DFT results

crystal & symmetry & case & functional & remark & result \\
\hline
KSmTe2 & R-3m & holes & r2SCAN with spin–orbit coupling & - & thermopower at 600 K for a doping level of 1e+18 cm⁻³ 500 μV K⁻¹; thermopower at 600 K for a doping level of 1e+19 cm⁻³ 306 μV K⁻¹; thermopower at 600 K for a doping level of 1e+20 cm⁻³ 140 μV K⁻¹; thermopower at 600 K for a doping level of 1e+21 cm⁻³ 51 μV K⁻¹ \\
CdC$_{5}$ONH$_{5}$Cl$_{2}$ & C2/c & free holes & r2SCAN with spin–orbit coupling & - & thermopower at 600 K for a doping level of 1e+18 cm⁻³ 743 μV K⁻¹; thermopower at 600 K for a doping level of 1e+19 cm⁻³ 545 μV K⁻¹; thermopower at 600 K for a doping level of 1e+20 cm⁻³ 346 μV K⁻¹; thermopower at 600 K for a doping level of 1e+21 cm⁻³ 140 μV K⁻¹ \\
CaAs2O6 & P-31m & electrons & HSE06 with spin–orbit coupling & - & thermopower at 600 K for a doping level of 1e+18 cm⁻³ -487 μV K⁻¹; thermopower at 600 K for a doping level of 1e+19 cm⁻³ -292 μV K⁻¹; thermopower at 600 K for a doping level of 1e+20 cm⁻³ -120 μV K⁻¹ \\
Cs2PtH6 & Fm-3m & electrons & r2SCAN with spin–orbit coupling & - & thermopower at 600 K for a doping level of 1e+18 cm⁻³ -688 μV K⁻¹; thermopower at 600 K for a doping level of 1e+19 cm⁻³ -490 μV K⁻¹; thermopower at 600 K for a doping level of 1e+20 cm⁻³ -294 μV K⁻¹; thermopower at 600 K for a doping level of 1e+21 cm⁻³ -116 μV K⁻¹ \\
WSeS & P-3m1 & holes & r2SCAN with spin–orbit coupling & The undoped crystal's own electrons and holes change the coefficient by 10 μV/K or more up to 10¹⁸ per cm³ at 600 K and up to 10¹⁹ at 900 K, and the second set's often at heavier doping and lower temperature too. Those values hang on the gap, and on giving electrons and holes the same relaxation time. r2SCAN usually makes a gap too narrow. HSE06 gives these bands a gap of 0.96 eV & thermopower at 600 K for a doping level of 1e+18 cm⁻³ 558 μV K⁻¹; thermopower at 600 K for a doping level of 1e+19 cm⁻³ 377 μV K⁻¹; thermopower at 600 K for a doping level of 1e+20 cm⁻³ 189 μV K⁻¹; thermopower at 600 K for a doping level of 1e+21 cm⁻³ 59 μV K⁻¹ \\
K$_{2}$Ba$_{3}$Cu$_{2}$Sb$_{2}$S$_{10}$ & C2/m & electrons as charge carriers & HSE06 with spin–orbit coupling & - & thermopower at 600 K for a doping level of 1e+18 cm⁻³ -626 μV K⁻¹; thermopower at 600 K for a doping level of 1e+19 cm⁻³ -428 μV K⁻¹; thermopower at 600 K for a doping level of 1e+20 cm⁻³ -237 μV K⁻¹; thermopower at 600 K for a doping level of 1e+21 cm⁻³ -80 μV K⁻¹ \\
tantala & Pmmn & electrons as charge carriers & HSE06 with spin–orbit coupling & - & thermopower at 600 K for a doping level of 1e+18 cm⁻³ -616 μV K⁻¹; thermopower at 600 K for a doping level of 1e+19 cm⁻³ -419 μV K⁻¹; thermopower at 600 K for a doping level of 1e+20 cm⁻³ -230 μV K⁻¹; thermopower at 600 K for a doping level of 1e+21 cm⁻³ -88 μV K⁻¹ \\
chalcopyrite cadmium tin arsenide & I$\bar{4}$2d & free holes & HSE06 with spin–orbit coupling & - & thermopower at 600 K for a doping level of 1e+18 cm⁻³ 183 μV K⁻¹; thermopower at 600 K for a doping level of 1e+19 cm⁻³ 323 μV K⁻¹; thermopower at 600 K for a doping level of 1e+20 cm⁻³ 170 μV K⁻¹; thermopower at 600 K for a doping level of 1e+21 cm⁻³ 74 μV K⁻¹ \\
Ba2BiInO6 & Fm-3m & holes & r2SCAN with spin–orbit coupling & The undoped crystal's own electrons and holes change the coefficient by 10 μV/K or more up to 10¹⁹ per cm³ at 300 K, up to 10²⁰ at 600 K and up to 10²¹ at 900 K, and the second set's often at heavier doping and lower temperature too. Those values, of which some even have their sign reversed, hang on the gap, and on giving electrons and holes the same relaxation time. r2SCAN usually makes a gap too narrow. HSE06 gives these bands a gap of 0.89 eV & thermopower at 600 K for a doping level of 1e+18 cm⁻³ -81 μV K⁻¹; thermopower at 600 K for a doping level of 1e+19 cm⁻³ -61 μV K⁻¹; thermopower at 600 K for a doping level of 1e+20 cm⁻³ 204 μV K⁻¹; thermopower at 600 K for a doping level of 1e+21 cm⁻³ 241 μV K⁻¹ \\
selenium(IV) oxide & P4$_{2}$/mbc & electrons as charge carriers & HSE06 with spin–orbit coupling & - & thermopower at 600 K for a doping level of 1e+18 cm⁻³ -654 μV K⁻¹; thermopower at 600 K for a doping level of 1e+19 cm⁻³ -456 μV K⁻¹; thermopower at 600 K for a doping level of 1e+20 cm⁻³ -264 μV K⁻¹; thermopower at 600 K for a doping level of 1e+21 cm⁻³ -106 μV K⁻¹ \\
tetragonal BiOBr & P4/nmm & holes & r2SCAN with spin–orbit coupling & - & thermopower at 600 K for a doping level of 1e+18 cm⁻³ 777 μV K⁻¹; thermopower at 600 K for a doping level of 1e+19 cm⁻³ 579 μV K⁻¹; thermopower at 600 K for a doping level of 1e+20 cm⁻³ 382 μV K⁻¹; thermopower at 600 K for a doping level of 1e+21 cm⁻³ 196 μV K⁻¹ \\
Zn2Pt3O8 & C2/m & holes & HSE06 with spin–orbit coupling & - & thermopower at 600 K for a doping level of 1e+18 cm⁻³ 727 μV K⁻¹; thermopower at 600 K for a doping level of 1e+19 cm⁻³ 529 μV K⁻¹; thermopower at 600 K for a doping level of 1e+20 cm⁻³ 334 μV K⁻¹; thermopower at 600 K for a doping level of 1e+21 cm⁻³ 160 μV K⁻¹ \\